Fm$\bar{3}$m ScN(100) on Fm$\bar{3}$m NaF(100)
functional: r2SCAN+rVV10 with HSE06 band edges
VBO (ScN − NaF): 6.12 eV
CBO (ScN − NaF): -1.79 eV

P-3m1 La2O2Se(01-11) on P63/mmc LaSeF(10-10)
functional: r2SCAN+rVV10 with HSE06 band edges
VBO (La$_{2}$O$_{2}$Se − LaSeF): 0.168 eV
CBO (La$_{2}$O$_{2}$Se − LaSeF): 0.982 eV

P3121 GeO2(10-11) on R-3c Al2O3(01-12)
functional: r2SCAN+rVV10 with HSE06 band edges
VBO (GeO$_{2}$ − Al$_{2}$O$_{3}$): -0.0832 eV
CBO (GeO$_{2}$ − Al$_{2}$O$_{3}$): -2.85 eV

F-43m ZnS(110) on P-43m Cu3VS4(110)
functional: r2SCAN+rVV10 with HSE06 band edges
VBO (ZnS − Cu$_{3}$VS$_{4}$): -1.08 eV
CBO (ZnS − Cu$_{3}$VS$_{4}$): 0.318 eV

Pm$\bar{3}$m Ca$_{3}$BiN(110) on Pbam PbZrO$_{3}$(100)
functional: r2SCAN+rVV10 with HSE06 band edges
VBO (Ca$_{3}$BiN − PbZrO$_{3}$): 2.73 eV

R$\bar{3}$c Al$_{6}$Ge$_{5}$(10$\bar{1}$1) on I4$_{1}$/amd TiO$_{2}$(101)
functional: r2SCAN+rVV10 with HSE06 band edges
VBO (Al$_{6}$Ge$_{5}$ − TiO$_{2}$): 2.84 eV
CBO (Al$_{6}$Ge$_{5}$ − TiO$_{2}$): 0.0513 eV

Pnnm OsSb$_{2}$(010) on P2$_{1}$/c LaVO$_{4}$(001)
functional: r2SCAN+rVV10 with HSE06 band edges
VBO (OsSb$_{2}$ − LaVO$_{4}$): 3.08 eV
CBO (OsSb$_{2}$ − LaVO$_{4}$): -1.15 eV

Pa$\bar{3}$ RuSe$_{2}$(100) on P4/nmm SnO(001)
functional: r2SCAN+rVV10 with HSE06 band edges
VBO (RuSe$_{2}$ − SnO): -1.04 eV
CBO (RuSe$_{2}$ − SnO): -0.06 eV

4H SiC(10$\bar{1}$0) on Pm$\bar{3}$m CsPbF$_{3}$(100)
functional: r2SCAN+rVV10 with HSE06 band edges
VBO (SiC − CsPbF$_{3}$): 0.28 eV

Fm$\bar{3}$m MgO(100) on I4/mcm Ba$_{3}$TiS$_{5}$(001)
functional: r2SCAN+rVV10 with HSE06 band edges
VBO (MgO − Ba$_{3}$TiS$_{5}$): -2.57 eV
CBO (MgO − Ba$_{3}$TiS$_{5}$): 1.92 eV

F$\bar{4}$3m AlAs(110) on Fd$\bar{3}$m Si(110)
functional: r2SCAN+rVV10 with HSE06 band edges
VBO (AlAs − Si): -0.55 eV

F$\bar{4}$3m SiGe(110) on Ia$\bar{3}$ Gd$_{2}$O$_{3}$(110)
functional: r2SCAN+rVV10 with HSE06 band edges
remark: 4f levels left out
VBO (SiGe − Gd$_{2}$O$_{3}$): 3.45 eV
CBO (SiGe − Gd$_{2}$O$_{3}$): -0.93 eV

F-43m TiPtSn(110) on Pna21 BiInO3(010)
functional: r2SCAN+rVV10 with HSE06 band edges
VBO (TiPtSn − BiInO$_{3}$): 1.72 eV

Fm-3m Rb2S(110) on Pm-3m SrTiO3(110)
functional: r2SCAN+rVV10 with HSE06 band edges
VBO (Rb$_{2}$S − SrTiO$_{3}$): 0.907 eV
CBO (Rb$_{2}$S − SrTiO$_{3}$): 0.531 eV

Pnma GeS(100) on I4/mmm BaO$_{2}$(110)
functional: r2SCAN+rVV10 with HSE06 band edges
VBO (GeS − BaO$_{2}$): 0.818 eV
CBO (GeS − BaO$_{2}$): -1.35 eV

Pnma Ca$_{2}$SiO$_{4}$(100) on R$\bar{3}$m TlErS$_{2}$(0001)
functional: r2SCAN+rVV10 with HSE06 band edges
remark: 4f levels left out
VBO (Ca$_{2}$SiO$_{4}$ − TlErS$_{2}$): -2.54 eV
CBO (Ca$_{2}$SiO$_{4}$ − TlErS$_{2}$): 1.58 eV

Pnma MoO$_{3}$(100) on P4$_{2}$/nmc HfO$_{2}$(100)
functional: r2SCAN+rVV10 with HSE06 band edges
VBO (MoO$_{3}$ − HfO$_{2}$): -1.78 eV
CBO (MoO$_{3}$ − HfO$_{2}$): -4.89 eV

Fm$\bar{3}$m MgO(100) on Pm$\bar{3}$m BaZrO$_{3}$(100)
functional: r2SCAN+rVV10 with HSE06 band edges
VBO (MgO − BaZrO$_{3}$): 0.255 eV
CBO (MgO − BaZrO$_{3}$): 2.27 eV

P6$_{3}$/mmc Al$_{5}$C$_{3}$N(0001) on Cmc2$_{1}$ BaZnF$_{4}$(010)
functional: r2SCAN+rVV10 with HSE06 band edges
VBO (Al$_{5}$C$_{3}$N − BaZnF$_{4}$): 5.71 eV
CBO (Al$_{5}$C$_{3}$N − BaZnF$_{4}$): 0.84 eV

P$\bar{3}$m1 La$_{2}$O$_{2}$S(01$\bar{1}$1) on P4/nmm LaCuOSe(101)
functional: r2SCAN+rVV10 with HSE06 band edges
VBO (La$_{2}$O$_{2}$S − LaCuOSe): -1.41 eV
CBO (La$_{2}$O$_{2}$S − LaCuOSe): 0.0483 eV

P$\bar{3}$m1 CaCd$_{2}$Sb$_{2}$(0001) on Fm$\bar{3}$m ZrO$_{2}$(111)
functional: r2SCAN+rVV10 with HSE06 band edges
VBO (CaCd$_{2}$Sb$_{2}$ − ZrO$_{2}$): 4.30 eV
CBO (CaCd$_{2}$Sb$_{2}$ − ZrO$_{2}$): -0.12 eV

Pmn21 Cu2ZnSiS4(010) on F-43m BeSe(111)A
functional: r2SCAN+rVV10 with HSE06 band edges
VBO (Cu$_{2}$ZnSiS$_{4}$ − BeSe): -0.331 eV
CBO (Cu$_{2}$ZnSiS$_{4}$ − BeSe): -0.966 eV

R3m GeTe(11$\bar{2}$0) on Pca2$_{1}$ ZrO$_{2}$(110)
functional: r2SCAN+rVV10 with HSE06 band edges
VBO (GeTe − ZrO$_{2}$): 4.00 eV
CBO (GeTe − ZrO$_{2}$): -0.797 eV

P-3m1 Ba3MgNb2O9(11-20) on F-43m GaAs(110)
functional: r2SCAN+rVV10 with HSE06 band edges
VBO (Ba$_{3}$MgNb$_{2}$O$_{9}$ − GaAs): -3.56 eV
CBO (Ba$_{3}$MgNb$_{2}$O$_{9}$ − GaAs): -0.61 eV